First-principles data

KYbSe$_{2}$ [P6$_{3}$/mmc, no. 194] was studied in DFT (PBEsol), where its conduction-band effective mass equals 0.48 m₀.